Computed values

According to r²SCAN+SOC, free carriers (electrons) in monoclinic Hg$_{2}$Ge$_{2}$As$_{3}$P [C2, monoclinic] (remark: The undoped crystal's own electrons and holes change the coefficient by 10 μV/K or more up to 10¹⁸ per cm³ at 300 K, up to 10¹⁹ at 600 K and up to 10¹⁹ at 900 K, and the second set's often at heavier doping and lower temperature too. Those values hang on the gap, and on giving electrons and holes the same relaxation time. r2SCAN usually makes a gap too narrow. HSE06 gives these bands a gap of 0.04 eV) has a Seebeck coefficient S at T = 600 K and doping concentration 1e+18 cm⁻³ of -49 μV K⁻¹, a Seebeck coefficient S at T = 600 K and doping concentration 1e+19 cm⁻³ of -83 μV K⁻¹ and a Seebeck coefficient S at T = 600 K and doping concentration 1e+20 cm⁻³ of -102 μV K⁻¹.
According to HSE06+SOC, free carriers (electrons) in monoclinic Ba$_{2}$LaBiO$_{6}$ [C2/m, monoclinic] has a Seebeck coefficient S at T = 600 K and doping concentration 1e+18 cm⁻³ of -510 μV K⁻¹, a Seebeck coefficient S at T = 600 K and doping concentration 1e+19 cm⁻³ of -317 μV K⁻¹, a Seebeck coefficient S at T = 600 K and doping concentration 1e+20 cm⁻³ of -161 μV K⁻¹ and a Seebeck coefficient S at T = 600 K and doping concentration 1e+21 cm⁻³ of -66 μV K⁻¹.
According to HSE06+SOC, free carriers (electrons) in tetragonal Cd$_{2}$SnSiAs$_{4}$ [I$\bar{4}$, tetragonal] has a Seebeck coefficient S at T = 600 K and doping concentration 1e+18 cm⁻³ of -242 μV K⁻¹ and a Seebeck coefficient S at T = 600 K and doping concentration 1e+19 cm⁻³ of -93 μV K⁻¹.
According to r²SCAN+SOC, holes in the valence band of monoclinic BaCuSi$_{2}$P$_{3}$ [P2$_{1}$/m, monoclinic] (remark: The undoped crystal's own electrons and holes change the coefficient by 10 μV/K or more up to 10¹⁸ per cm³ at 900 K, and the second set's often at heavier doping and lower temperature too. Those values hang on the gap, and on giving electrons and holes the same relaxation time. r2SCAN usually makes a gap too narrow. HSE06 gives these bands a gap of 1.13 eV) has a Seebeck coefficient S at T = 600 K and doping concentration 1e+18 cm⁻³ of 556 μV K⁻¹, a Seebeck coefficient S at T = 600 K and doping concentration 1e+19 cm⁻³ of 361 μV K⁻¹, a Seebeck coefficient S at T = 600 K and doping concentration 1e+20 cm⁻³ of 180 μV K⁻¹ and a Seebeck coefficient S at T = 600 K and doping concentration 1e+21 cm⁻³ of 59 μV K⁻¹.
At the r²SCAN+SOC level, electrons in CsLaZnTe3 [Cmcm] shows a Seebeck coefficient S at T = 600 K and doping concentration 1e+18 cm⁻³ of -586 μV K⁻¹, a Seebeck coefficient S at T = 600 K and doping concentration 1e+19 cm⁻³ of -388 μV K⁻¹, a Seebeck coefficient S at T = 600 K and doping concentration 1e+20 cm⁻³ of -196 μV K⁻¹ and a Seebeck coefficient S at T = 600 K and doping concentration 1e+21 cm⁻³ of -59 μV K⁻¹.
According to r²SCAN+SOC, free carriers (electrons) in triclinic BaAg$_{2}$SnTeS$_{3}$ [P1, triclinic] (remark: The undoped crystal's own electrons and holes change the coefficient by 10 μV/K or more up to 10¹⁸ per cm³ at 900 K, and the second set's often at heavier doping and lower temperature too. Those values hang on the gap, and on giving electrons and holes the same relaxation time. r2SCAN usually makes a gap too narrow. HSE06 gives these bands a gap of 1.31 eV) has a Seebeck coefficient S at T = 600 K and doping concentration 1e+18 cm⁻³ of -523 μV K⁻¹, a Seebeck coefficient S at T = 600 K and doping concentration 1e+19 cm⁻³ of -334 μV K⁻¹, a Seebeck coefficient S at T = 600 K and doping concentration 1e+20 cm⁻³ of -188 μV K⁻¹ and a Seebeck coefficient S at T = 600 K and doping concentration 1e+21 cm⁻³ of -91 μV K⁻¹.
At the r²SCAN+SOC level, holes in the valence band of triclinic TiSn$_{4}$O$_{10}$ [P$\bar{1}$, triclinic] shows a Seebeck coefficient S at T = 600 K and doping concentration 1e+18 cm⁻³ of 642 μV K⁻¹, a Seebeck coefficient S at T = 600 K and doping concentration 1e+19 cm⁻³ of 444 μV K⁻¹, a Seebeck coefficient S at T = 600 K and doping concentration 1e+20 cm⁻³ of 251 μV K⁻¹ and a Seebeck coefficient S at T = 600 K and doping concentration 1e+21 cm⁻³ of 95 μV K⁻¹.
According to HSE06+SOC, free carriers (electrons) in orthorhombic TiAsTe [Immm, orthorhombic] has a Seebeck coefficient S at T = 600 K and doping concentration 1e+18 cm⁻³ of 13 μV K⁻¹, a Seebeck coefficient S at T = 600 K and doping concentration 1e+19 cm⁻³ of 12 μV K⁻¹, a Seebeck coefficient S at T = 600 K and doping concentration 1e+20 cm⁻³ of 3 μV K⁻¹ and a Seebeck coefficient S at T = 600 K and doping concentration 1e+21 cm⁻³ of -61 μV K⁻¹.
According to r²SCAN+SOC, holes in the valence band of orthorhombic Na$_{2}$TeO$_{4}$ [Pbcn, orthorhombic] (remark: The holes are so heavy that they may hop rather than move in bands, which the calculation assumes) has a Seebeck coefficient S at T = 600 K and doping concentration 1e+18 cm⁻³ of 794 μV K⁻¹, a Seebeck coefficient S at T = 600 K and doping concentration 1e+19 cm⁻³ of 595 μV K⁻¹, a Seebeck coefficient S at T = 600 K and doping concentration 1e+20 cm⁻³ of 397 μV K⁻¹ and a Seebeck coefficient S at T = 600 K and doping concentration 1e+21 cm⁻³ of 202 μV K⁻¹.
At the HSE06+SOC level, electrons in ZrI2 [Pmn21] shows a Seebeck coefficient S at T = 600 K and doping concentration 1e+18 cm⁻³ of -529 μV K⁻¹, a Seebeck coefficient S at T = 600 K and doping concentration 1e+19 cm⁻³ of -518 μV K⁻¹, a Seebeck coefficient S at T = 600 K and doping concentration 1e+20 cm⁻³ of -324 μV K⁻¹ and a Seebeck coefficient S at T = 600 K and doping concentration 1e+21 cm⁻³ of -128 μV K⁻¹.
According to HSE06+SOC, free carriers (electrons) in orthorhombic Cs$_{2}$Zn$_{3}$S$_{4}$ [Ibam, orthorhombic] has a Seebeck coefficient S at T = 600 K and doping concentration 1e+18 cm⁻³ of -476 μV K⁻¹, a Seebeck coefficient S at T = 600 K and doping concentration 1e+19 cm⁻³ of -288 μV K⁻¹ and a Seebeck coefficient S at T = 600 K and doping concentration 1e+20 cm⁻³ of -140 μV K⁻¹.
At the HSE06+SOC level, holes in the valence band of rhombohedral ZnAl$_{4}$As$_{4}$Se [R3m, rhombohedral] shows a Seebeck coefficient S at T = 600 K and doping concentration 1e+18 cm⁻³ of 550 μV K⁻¹, a Seebeck coefficient S at T = 600 K and doping concentration 1e+19 cm⁻³ of 355 μV K⁻¹, a Seebeck coefficient S at T = 600 K and doping concentration 1e+20 cm⁻³ of 183 μV K⁻¹ and a Seebeck coefficient S at T = 600 K and doping concentration 1e+21 cm⁻³ of 78 μV K⁻¹.